Computed values

With HISS, we obtain for SnTiCaBaO6 (F-43m, no. 216) a volume of the unit cell (40 atoms) of 501.6 Å³.

With PET-OMat-S (machine-learned potential), we obtain for the Fe-Co compound Fe3Co2 (I4/mmm, no. 139) a volume of the unit cell of 115.1 Å³, a number of atoms in the cell of 10 and a volume per atom of 11.51 Å³.

With PET-OMat-S (machine-learned potential), we obtain for the V-Cr-Al compound V2Cr2Al5 (Immm, no. 71) a volume of the unit cell of 253.8 Å³ and a number of formula units Z of 2.

Calculations on Ga4PN3 (P-43m, no. 215) with PET-OMAD-S (machine-learned potential) yield a volume of the unit cell (8 atoms) of 106.7 Å³ and a volume per atom of 13.34 Å³.

With r²SCAN+rVV10, we obtain for LiTlPu2Te4 (lithium thallium plutonium telluride) (Cm, no. 8) a volume of the unit cell of 1059 Å³, a number of atoms in the cell of 32 and a volume per atom of 33.08 Å³.

Calculations on ZrTe2S (P2_1/m, no. 11) with r²SCAN+D3(BJ) yield a volume of the unit cell of 213.1 Å³, a number of formula units Z of 2 and a volume per atom of 26.64 Å³.

With DFT (r2SCAN), we obtain for LaInSe2 (R-3m) a volume of the unit cell (hexagonal axes, 12 atoms) of 382.8 Å³.

Calculations on TiHf2Se3Te3 (Cm, no. 8) with r²SCAN+rVV10 yield a volume of the unit cell (18 atoms) of 488.7 Å³.

Calculations on the Fe-Co-Pd compound Fe5Co4Pd (P4/m, no. 83) with DFT (PBEsol) yield a volume of the unit cell of 114.5 Å³ and a number of atoms in the cell of 10.

With SevenNet-0 (machine-learned potential), we obtain for MgAl2GeN4 (Pm) a volume of the unit cell of 90.94 Å³ and a number of formula units Z of 1.

Calculations on Rb2NiH4 (I4/mmm) with DFT (PBEsol) yield a volume of the unit cell of 269.3 Å³ and a number of atoms in the cell of 14.

Calculations on ZrVCoSi2 (zirconium vanadium cobalt silicide) (I-4m2, no. 119) with DFT (PBEsol) yield a volume of the unit cell of 143.3 Å³, a number of atoms in the cell of 10 and a volume per atom of 14.33 Å³.

With PET-OMAD-S (machine-learned potential), we obtain for Y2ZrAs3 (yttrium zirconium arsenide) (I4/mmm, no. 139) a volume of the unit cell of 265.2 Å³ and a number of atoms in the cell of 12.

Calculations on AlGaNAs (R3m, no. 160) with hybrid DFT (HSE06) yield a volume of the unit cell (hexagonal axes, Z = 6) of 392.0 Å³.

Calculations on the La-Au-Zn compound La2AuZn7 (P-4m2, no. 115) with DFT (r2SCAN) yield a volume of the unit cell (Z = 1) of 196.7 Å³ and a volume per atom of 19.67 Å³.

Calculations on NaFeO2 (I-42d) with hybrid DFT (HSE06) yield a volume of the unit cell (Z = 4) of 216.2 Å³ and a volume per atom of 13.51 Å³.